Computed values

tetragonal Mg2Co2Ga in P4/mbm, No. 127 | r²SCAN | electric field gradient Vzz at Mg 1.72 ×10²¹ V/m² | Mg-site field-gradient asymmetry parameter 0.57 | magnitude of the Mg quadrupole coupling constant 8.27 MHz | frequency of the uppermost Mg NQR line 2.35 MHz | electric field gradient Vzz at Co 5.41 ×10²¹ V/m² | Co-site field-gradient asymmetry parameter 0.31
tetragonal TaRhIrGa in I-4m2, No. 119 | r²SCAN | electric field gradient Vzz at Ta -8.84 ×10²¹ V/m² | Ta-site field-gradient asymmetry parameter 0.00 | magnitude of the Ta quadrupole coupling constant 678 MHz | frequency of the uppermost Ta NQR line 145 MHz | electric field gradient Vzz at Rh -2.57 ×10²¹ V/m² | Rh-site field-gradient asymmetry parameter 0.00